Q: What does r²SCAN give for orthorhombic YPdGa2 (Cmcm)?
A: The crystal density is 7.58 g/cm3, the formation energy with respect to competing phases is -22 meV/atom, the energy of cohesion is 4.33 eV atom⁻¹ and the DOS at EF is 0.38 per eV per atom.

Q: What does r²SCAN give for Ti-Ir-Zr metallic glass (25 at.% Ir and 6 at.% Zr, balance Ti) (remark: a learned potential made the glass)?
A: The mass per unit volume is 8.593 g/cm3, the mean coordination is 12.623, the avg. bond length is 2.889 Å and the formation energy is -0.458 eV atom⁻¹.

Q: What does r²SCAN give for hexagonal YbHgSn (P6_3mc)?
A: The crystal density is 10.59 g/cm3, the average nearest-neighbor distance is 2.964 Å, the shortest bond length from Sn to its first coordination sphere is 2.886 Å and the longest Sn–X distance (X = first-shell neighbor) is 3.526 Å.

Task: estimate the r2SCAN+rVV10 result for hexagonal RaNbO3 (P6_3/mmc).
Answer: crystal density 8.38 g/cm3, formation energy with respect to competing phases 25 meV/atom, energy of cohesion 6.47 eV atom⁻¹ and DOS at EF 0.23 per eV per atom